At the HSE06 + spin-orbit coupling level, electron transport in TiMo2Se4S2 in P3m1 shows a S (900 K, doping 1e+18 cm⁻³) of 30 μV K⁻¹, a S (900 K, doping 1e+19 cm⁻³) of 27 μV K⁻¹, a S (900 K, doping 1e+20 cm⁻³) of -7 μV K⁻¹ and a S (900 K, doping 1e+21 cm⁻³) of -117 μV K⁻¹.

At the HSE06 + spin-orbit coupling level, p-type carriers in CuP3O8 in C2/m (remark: The holes are so heavy that they may hop rather than move in bands, which the calculation assumes) shows a S (900 K, doping 1e+18 cm⁻³) of 823 μV K⁻¹, a S (900 K, doping 1e+19 cm⁻³) of 624 μV K⁻¹, a S (900 K, doping 1e+20 cm⁻³) of 426 μV K⁻¹ and a S (900 K, doping 1e+21 cm⁻³) of 222 μV K⁻¹.

According to r2SCAN + spin-orbit coupling, electron transport in BaMgF4 in Cmcm has a S (900 K, doping 1e+18 cm⁻³) of -551 μV K⁻¹, a S (900 K, doping 1e+19 cm⁻³) of -354 μV K⁻¹ and a S (900 K, doping 1e+20 cm⁻³) of -169 μV K⁻¹.

At the HSE06 + spin-orbit coupling level, electron transport in Ca3Ge2P4 in P21/c shows a S (900 K, doping 1e+18 cm⁻³) of -663 μV K⁻¹, a S (900 K, doping 1e+19 cm⁻³) of -465 μV K⁻¹, a S (900 K, doping 1e+20 cm⁻³) of -270 μV K⁻¹ and a S (900 K, doping 1e+21 cm⁻³) of -90 μV K⁻¹.

At the HSE06 + spin-orbit coupling level, electron transport in Ca4LuO(BO3)3 in Cm shows a S (900 K, doping 1e+18 cm⁻³) of -570 μV K⁻¹, a S (900 K, doping 1e+19 cm⁻³) of -373 μV K⁻¹, a S (900 K, doping 1e+20 cm⁻³) of -187 μV K⁻¹ and a S (900 K, doping 1e+21 cm⁻³) of -55 μV K⁻¹.

At the r2SCAN + spin-orbit coupling level, electrons in PtIn6Ga2O8 in Fm-3m (remark: The undoped crystal's own electrons and holes change the coefficient by 10 μV/K or more up to 10¹⁸ per cm³ at 900 K, and the second set's often at heavier doping and lower temperature too. Those values hang on the gap, and on giving electrons and holes the same relaxation time. r2SCAN usually makes a gap too narrow. HSE06 gives these bands a gap of 1.47 eV) shows a S (900 K, doping 1e+18 cm⁻³) of -366 μV K⁻¹, a S (900 K, doping 1e+19 cm⁻³) of -205 μV K⁻¹ and a S (900 K, doping 1e+20 cm⁻³) of -76 μV K⁻¹.

According to HSE06 + spin-orbit coupling, electron transport in InAlSeS2 in Cmc21 has a S (900 K, doping 1e+18 cm⁻³) of -518 μV K⁻¹, a S (900 K, doping 1e+19 cm⁻³) of -326 μV K⁻¹, a S (900 K, doping 1e+20 cm⁻³) of -174 μV K⁻¹ and a S (900 K, doping 1e+21 cm⁻³) of -103 μV K⁻¹.

According to r2SCAN + spin-orbit coupling, electrons in NaZnF3 in Pnma has a S (900 K, doping 1e+18 cm⁻³) of -547 μV K⁻¹, a S (900 K, doping 1e+19 cm⁻³) of -350 μV K⁻¹ and a S (900 K, doping 1e+20 cm⁻³) of -166 μV K⁻¹.

According to r2SCAN + spin-orbit coupling, electron transport in KNaTe in Pnma has a S (900 K, doping 1e+18 cm⁻³) of -456 μV K⁻¹, a S (900 K, doping 1e+19 cm⁻³) of -263 μV K⁻¹ and a S (900 K, doping 1e+20 cm⁻³) of -102 μV K⁻¹.

According to r2SCAN + spin-orbit coupling, electrons in TlF3 in Pnma has a S (900 K, doping 1e+18 cm⁻³) of -492 μV K⁻¹, a S (900 K, doping 1e+19 cm⁻³) of -297 μV K⁻¹ and a S (900 K, doping 1e+20 cm⁻³) of -124 μV K⁻¹.

According to HSE06 + spin-orbit coupling, electron transport in BaAgInF6 in P312 has a S (900 K, doping 1e+18 cm⁻³) of -566 μV K⁻¹, a S (900 K, doping 1e+19 cm⁻³) of -369 μV K⁻¹ and a S (900 K, doping 1e+20 cm⁻³) of -182 μV K⁻¹.

According to HSE06 + spin-orbit coupling, electron transport in hambergite (Be2(BO3)(OH)) has a S (900 K, doping 1e+18 cm⁻³) of -561 μV K⁻¹, a S (900 K, doping 1e+19 cm⁻³) of -364 μV K⁻¹ and a S (900 K, doping 1e+20 cm⁻³) of -181 μV K⁻¹.

At the r2SCAN + spin-orbit coupling level, electron transport in Ag3(SeO4)F in P-43m (remark: The undoped crystal's own electrons and holes change the coefficient by 10 μV/K or more up to 10¹⁸ per cm³ at 600 K and up to 10¹⁹ at 900 K, and the second set's often at heavier doping and lower temperature too. Those values hang on the gap, and on giving electrons and holes the same relaxation time. r2SCAN usually makes a gap too narrow. HSE06 gives these bands a gap of 1.97 eV) shows a S (900 K, doping 1e+18 cm⁻³) of -301 μV K⁻¹, a S (900 K, doping 1e+19 cm⁻³) of -285 μV K⁻¹ and a S (900 K, doping 1e+20 cm⁻³) of -130 μV K⁻¹.

At the r2SCAN + spin-orbit coupling level, p-type carriers in CdGaAsS in R3m (remark: The undoped crystal's own electrons and holes change the coefficient by 10 μV/K or more up to 10¹⁸ per cm³ at 900 K, and the second set's often at heavier doping and lower temperature too. Those values hang on the gap, and on giving electrons and holes the same relaxation time. r2SCAN usually makes a gap too narrow. HSE06 gives these bands a gap of 1.30 eV) shows a S (900 K, doping 1e+18 cm⁻³) of 596 μV K⁻¹, a S (900 K, doping 1e+19 cm⁻³) of 417 μV K⁻¹, a S (900 K, doping 1e+20 cm⁻³) of 238 μV K⁻¹ and a S (900 K, doping 1e+21 cm⁻³) of 97 μV K⁻¹.

At the HSE06 + spin-orbit coupling level, electron transport in Ga2Se2S in Cc shows a S (900 K, doping 1e+18 cm⁻³) of -453 μV K⁻¹, a S (900 K, doping 1e+19 cm⁻³) of -261 μV K⁻¹ and a S (900 K, doping 1e+20 cm⁻³) of -117 μV K⁻¹.

According to r2SCAN + spin-orbit coupling, electron transport in InSiSe3 in P-31m has a S (900 K, doping 1e+18 cm⁻³) of -459 μV K⁻¹, a S (900 K, doping 1e+19 cm⁻³) of -277 μV K⁻¹ and a S (900 K, doping 1e+20 cm⁻³) of -168 μV K⁻¹.

According to r2SCAN + spin-orbit coupling, electron transport in CdBeS2 in I-42d has a S (900 K, doping 1e+18 cm⁻³) of -484 μV K⁻¹, a S (900 K, doping 1e+19 cm⁻³) of -289 μV K⁻¹ and a S (900 K, doping 1e+20 cm⁻³) of -124 μV K⁻¹.

According to r2SCAN + spin-orbit coupling, electron transport in La2Zr2O5Se2 in I4/mmm has a S (900 K, doping 1e+18 cm⁻³) of -686 μV K⁻¹, a S (900 K, doping 1e+19 cm⁻³) of -488 μV K⁻¹, a S (900 K, doping 1e+20 cm⁻³) of -290 μV K⁻¹ and a S (900 K, doping 1e+21 cm⁻³) of -99 μV K⁻¹.

According to r2SCAN + spin-orbit coupling, holes in BaLaAuTeSe2 in Cmcm has a S (900 K, doping 1e+18 cm⁻³) of 637 μV K⁻¹, a S (900 K, doping 1e+19 cm⁻³) of 441 μV K⁻¹, a S (900 K, doping 1e+20 cm⁻³) of 248 μV K⁻¹ and a S (900 K, doping 1e+21 cm⁻³) of 92 μV K⁻¹.

According to r2SCAN + spin-orbit coupling, electron transport in Ag2InGaTe4 in I-42m (remark: The undoped crystal's own electrons and holes change the coefficient by 10 μV/K or more up to 10¹⁹ per cm³ at 600 K and up to 10¹⁹ at 900 K, and the second set's often at heavier doping and lower temperature too. Those values hang on the gap, and on giving electrons and holes the same relaxation time. r2SCAN usually makes a gap too narrow. HSE06 gives these bands a gap of 0.43 eV) has a S (900 K, doping 1e+18 cm⁻³) of -118 μV K⁻¹, a S (900 K, doping 1e+19 cm⁻³) of -166 μV K⁻¹ and a S (900 K, doping 1e+20 cm⁻³) of -142 μV K⁻¹.

At the HSE06 + spin-orbit coupling level, p-type carriers in Ag2HgSiSe2S2 in Fmm2 shows a S (900 K, doping 1e+18 cm⁻³) of 669 μV K⁻¹, a S (900 K, doping 1e+19 cm⁻³) of 493 μV K⁻¹, a S (900 K, doping 1e+20 cm⁻³) of 299 μV K⁻¹ and a S (900 K, doping 1e+21 cm⁻³) of 130 μV K⁻¹.

At the r2SCAN + spin-orbit coupling level, electrons in As2TeSe2 in R-3m (remark: The undoped crystal's own electrons and holes change the coefficient by 10 μV/K or more up to 10¹⁹ per cm³ at 600 K and up to 10¹⁹ at 900 K, and the second set's often at heavier doping and lower temperature too. Those values hang on the gap, and on giving electrons and holes the same relaxation time. r2SCAN usually makes a gap too narrow. HSE06 gives these bands a gap of 0.52 eV) shows a S (900 K, doping 1e+18 cm⁻³) of -117 μV K⁻¹, a S (900 K, doping 1e+19 cm⁻³) of -174 μV K⁻¹, a S (900 K, doping 1e+20 cm⁻³) of -213 μV K⁻¹ and a S (900 K, doping 1e+21 cm⁻³) of -106 μV K⁻¹.

At the r2SCAN + spin-orbit coupling level, holes in Mg6SnO8 in Fm-3m shows a S (900 K, doping 1e+18 cm⁻³) of 841 μV K⁻¹, a S (900 K, doping 1e+19 cm⁻³) of 642 μV K⁻¹, a S (900 K, doping 1e+20 cm⁻³) of 444 μV K⁻¹ and a S (900 K, doping 1e+21 cm⁻³) of 246 μV K⁻¹.

According to r2SCAN + spin-orbit coupling, p-type carriers in Ba2(C3O3N3)(OCN) in P-1 (remark: The holes are so heavy that they may hop rather than move in bands, which the calculation assumes) has a S (900 K, doping 1e+18 cm⁻³) of 835 μV K⁻¹, a S (900 K, doping 1e+19 cm⁻³) of 637 μV K⁻¹, a S (900 K, doping 1e+20 cm⁻³) of 439 μV K⁻¹ and a S (900 K, doping 1e+21 cm⁻³) of 241 μV K⁻¹.

At the HSE06 + spin-orbit coupling level, electron transport in ScSnSe3 in Cmc21 shows a S (900 K, doping 1e+18 cm⁻³) of 4 μV K⁻¹, a S (900 K, doping 1e+19 cm⁻³) of 4 μV K⁻¹, a S (900 K, doping 1e+20 cm⁻³) of 4 μV K⁻¹ and a S (900 K, doping 1e+21 cm⁻³) of 7 μV K⁻¹.

At the HSE06 + spin-orbit coupling level, holes in Cs3PtH5 in P4/mbm shows a S (900 K, doping 1e+18 cm⁻³) of 603 μV K⁻¹, a S (900 K, doping 1e+19 cm⁻³) of 406 μV K⁻¹ and a S (900 K, doping 1e+20 cm⁻³) of 217 μV K⁻¹.

According to r2SCAN + spin-orbit coupling, p-type carriers in NaZn(CO3)(OH) in Pc has a S (900 K, doping 1e+18 cm⁻³) of 824 μV K⁻¹, a S (900 K, doping 1e+19 cm⁻³) of 626 μV K⁻¹, a S (900 K, doping 1e+20 cm⁻³) of 427 μV K⁻¹ and a S (900 K, doping 1e+21 cm⁻³) of 229 μV K⁻¹.

At the HSE06 + spin-orbit coupling level, electron transport in Ba3Ti2O7 in Fmm2 shows a S (900 K, doping 1e+18 cm⁻³) of -701 μV K⁻¹, a S (900 K, doping 1e+19 cm⁻³) of -503 μV K⁻¹, a S (900 K, doping 1e+20 cm⁻³) of -306 μV K⁻¹ and a S (900 K, doping 1e+21 cm⁻³) of -121 μV K⁻¹.

According to HSE06 + spin-orbit coupling, p-type carriers in tetragonal TlInSe2 has a S (900 K, doping 1e+18 cm⁻³) of 514 μV K⁻¹, a S (900 K, doping 1e+19 cm⁻³) of 354 μV K⁻¹ and a S (900 K, doping 1e+20 cm⁻³) of 169 μV K⁻¹.

According to HSE06 + spin-orbit coupling, electron transport in SnBS3 in P21/c has a S (900 K, doping 1e+18 cm⁻³) of -648 μV K⁻¹, a S (900 K, doping 1e+19 cm⁻³) of -450 μV K⁻¹, a S (900 K, doping 1e+20 cm⁻³) of -257 μV K⁻¹ and a S (900 K, doping 1e+21 cm⁻³) of -95 μV K⁻¹.

At the r2SCAN + spin-orbit coupling level, electron transport in BaCaMgAs2 in Cmc21 (remark: The undoped crystal's own electrons and holes change the coefficient by 10 μV/K or more up to 10¹⁸ per cm³ at 900 K, and the second set's often at heavier doping and lower temperature too. Those values hang on the gap, and on giving electrons and holes the same relaxation time. r2SCAN usually makes a gap too narrow. HSE06 gives these bands a gap of 1.19 eV) shows a S (900 K, doping 1e+18 cm⁻³) of -545 μV K⁻¹, a S (900 K, doping 1e+19 cm⁻³) of -365 μV K⁻¹, a S (900 K, doping 1e+20 cm⁻³) of -189 μV K⁻¹ and a S (900 K, doping 1e+21 cm⁻³) of -89 μV K⁻¹.

At the HSE06 + spin-orbit coupling level, holes in Cu2ZnSiSeS3 in Cm shows a S (900 K, doping 1e+18 cm⁻³) of 757 μV K⁻¹, a S (900 K, doping 1e+19 cm⁻³) of 559 μV K⁻¹, a S (900 K, doping 1e+20 cm⁻³) of 365 μV K⁻¹ and a S (900 K, doping 1e+21 cm⁻³) of 189 μV K⁻¹.